Calculations on orthorhombic Pd<sub>4</sub>PtTi in Cmmm with r²SCAN yield an Im ε<sub>inter</sub> at ħω = 0.5 eV of 57, an Im ε<sub>inter</sub> at ħω = 0.75 eV of 48, an Im ε<sub>inter</sub> at ħω = 1 eV of 45, an Im ε<sub>inter</sub> at ħω = 1.25 eV of 41, an Im ε<sub>inter</sub> at ħω = 1.5 eV of 39 and an Im ε<sub>inter</sub> at ħω = 2 eV of 39.